Calculated properties

Within CHGNet 0.3.0 (machine-learned potential), uranium diarsenide (Pnma, orthorhombic) is found to have a unit-cell volume (12 atoms) of 257.4 Å³ and a volume per atom of 21.45 Å³.
Within r²SCAN, Cs₂Mo₂O₅(HAsO₄)₂·H₂O (P-1, triclinic) is found to have a unit cell volume of 720.5 Å³ and a number of atoms in the cell of 48.